diffusion Monte Carlo on cohesion (with LDA's fixed nodes) predicts that Cl3RbSr [R-3] has a cohesive energy by diffusion Monte Carlo of 3.93 eV per atom. diffusion Monte Carlo on cohesion (with LDA's fixed nodes) gives ordered AlSb0.125As0.875 [F-43m] a cohesive energy by diffusion Monte Carlo of 3.75 eV per atom. diffusion Monte Carlo on cohesion (with LDA's fixed nodes) predicts that NaO8Sb2Sc3 [P-3m1] has a cohesive energy by diffusion Monte Carlo of 5.36 eV per atom. diffusion Monte Carlo on cohesion (with LDA's fixed nodes) predicts that SiSe2 [I-42d] has a cohesive energy by diffusion Monte Carlo of 3.79 eV per atom. As measured, SiSe2 (phase not stated) has a cohesive energy of 3.61 eV per atom (heats of formation). diffusion Monte Carlo on cohesion (with LDA's fixed nodes) predicts that In3AlP4 [P-43m] has a cohesive energy by diffusion Monte Carlo of 3.52 eV per atom. diffusion Monte Carlo on cohesion (with LDA's fixed nodes) predicts that BaCs4I6 [R-3c] has a cohesive energy by diffusion Monte Carlo of 3.13 eV per atom. diffusion Monte Carlo on cohesion (with LDA's fixed nodes) predicts that rock salt strontium monoxide [Fm-3m] has a cohesive energy by diffusion Monte Carlo of 5.16 eV per atom. In experiments on it, the cohesive energy is 5.205 eV per atom.